Calculated properties

formula, symmetry, functional, remark, result
LaPdSi, I41md, r2SCAN, -, unit cell volume 268.9 Å³; number of atoms in the cell 12; volume per atom 22.41 Å³
AuCu3-type ThSn3, -, PET-MAD-S 1.6 (machine-learned potential), -, unit cell volume 104.4 Å³; number of formula units Z 1
Sc2AgGa, P4/mmm, PBEsol, -, unit cell volume 75.13 Å³; number of atoms in the cell 4
MoCu3, Pm-3m, PBEsol, not the ground state, unit cell volume 50.83 Å³; number of atoms in the cell 4
Hf3NbO8, P-4m2, rev-vdW-DF2, doubtful: the cell isn't fully relaxed, unit cell volume 130.5 Å³; number of atoms in the cell 12
Hf2CrN, P-3m1, r2SCAN, -, unit cell volume 123.7 Å³; number of atoms in the cell 8
NiPd2I6, C2/m, r2SCAN+U+rVV10, -, unit cell volume (Z = 2) 584.5 Å³; volume per atom 32.47 Å³
Co2CuAl3, C2/m, PBE, -, unit cell volume (Z = 2) 152.9 Å³; volume per atom 12.74 Å³
ordered Sn0.25Si0.75, P-3m1, PET-OMAD-S (machine-learned potential), -, unit cell volume (8 atoms) 186.0 Å³
zinc fluoride, P-3m1, r2SCAN+U+rVV10, -, unit cell volume 35.34 Å³; number of formula units Z 1; volume per atom 11.78 Å³
praseodymium phosphide, Fm-3m, PBE, -, unit cell volume 201.0 Å³; number of atoms in the cell 8
MgGa2GeN4, Pmm2, PBEsol, -, unit cell volume 93.07 Å³; number of formula units Z 1